Computed values

## orthorhombic Sr₂CuO₃ (distrontium cuprate) in Immm
r²SCAN+U results
remark: not an altermagnet
maximum spin polarization of the current over all directions: 0.00 %
max. AM spin splitting: 0.00 eV
average altermagnetic spin splitting: 0.000 eV

## Gd2Mo3O12 in C2/c
r²SCAN+U results
remark: not an altermagnet
maximum spin polarization of the current over all directions: 0.00 %
max. AM spin splitting: 0.00 eV
average altermagnetic spin splitting: 0.000 eV

## CrTcO4 in I41md
r2SCAN results
remark: not an altermagnet
maximum spin polarization of the current over all directions: 0.00 %
max. AM spin splitting: 0.00 eV
average altermagnetic spin splitting: 0.000 eV

## tetragonal MnWO₄ (manganese tungstate) in I4₁md
r²SCAN+U results
remark: not an altermagnet
maximum spin polarization of the current over all directions: 0.00 %
max. AM spin splitting: 0.00 eV
average altermagnetic spin splitting: 0.000 eV